First-principles data

At the MACE-MPA-0 (machine-learned potential) level, Ti2Pd2AlSb [No. 122] shows a C44 of 41.29 GPa, an isotropic Poisson ratio (VRH) of 0.344, a polycrystalline longitudinal sound velocity of 4.778 km/s, a transverse sound velocity v_t of the polycrystalline aggregate of 2.332 km/s and a Debye characteristic temperature from elastic data of 293.1 K.